Simulation summary

Within DFT (PBE), ordered Ga₀.₅Al₀.₅Sb₀.₂₅As₀.₇₅ (space group Fmm2) is found to have a unit cell volume of 805.2 Å³, a number of atoms in the cell of 32 and a volume per atom of 25.16 Å³.
wurtzite BeS was studied in r2SCANh, where its unit cell volume equals 57.61 Å³ and its number of formula units Z equals 2.
LaYAuGe (space group Amm2) was studied in r2SCAN meta-GGA, where its unit cell volume equals 208.0 Å³ and its number of formula units Z equals 2.
Y₂ScGa₆ (space group P6/mmm) was studied in optB88-vdW, where its unit cell volume equals 183.6 Å³, its number of atoms in the cell equals 9 and its volume per atom equals 20.41 Å³.
Hf₂TiSi₃ (space group P3̄m1) was studied in DFT (PBE), where its unit cell volume equals 109.4 Å³ and its number of formula units Z equals 1.
PdSO4 (space group C2/c) was studied in r2SCAN meta-GGA (remark: doubtful: it relaxed to a cell whose proportions differ from the given one's by over 8%), where its unit cell volume equals 340.7 Å³, its number of formula units Z equals 4 and its volume per atom equals 14.19 Å³.
Within B3PW91, Na₂LaBiSe₄ (space group P2/m) is found to have a unit cell volume (8 atoms) of 224.8 Å³.
MoSi2-type Ti₂Pd was studied in MACE-MPA-0 (machine-learned potential), where its unit cell volume equals 95.97 Å³ and its number of atoms in the cell equals 6.
Within r2SCAN meta-GGA, Sr₄CaCu₂Hg (space group I4/mcm) is found to have a unit cell volume (Z = 4) of 1063 Å³.
H₂MnO₂ (space group C2/m) was studied in rVV10, where its unit cell volume equals 90.02 Å³ and its number of atoms in the cell equals 10.
VGe (space group P2₁3) was studied in r2SCAN meta-GGA, where its unit cell volume equals 113.6 Å³ and its number of formula units Z equals 4.
Within DFT-LDA, Ga₂Al₃PSb₄ (space group R3m) is found to have a unit cell volume (hexagonal axes) of 802.0 Å³ and a number of formula units Z of 3.